Calculated properties

Formula; Method; Interface energy [J/m²]
MoSi2 contact on InAs (110); DFT-r2SCAN; 1.87
ScSb contact on α-Ga2O3 (0001); DFT-r2SCAN; -3.22
MgPd contact on GaN (0001); DFT-r2SCAN; 1.47
CaSi2 contact on GaN (000-1); DFT-r2SCAN; 0.80